| Crystal | Case | Method | Binding energy per unit area between the two layers [J/m²] |
|---|---|---|---|
| cadmium bromide | ultrathin sheet, two layers, turned 180°, Br over Cd | r2SCAN+D3(BJ) | 0.186 |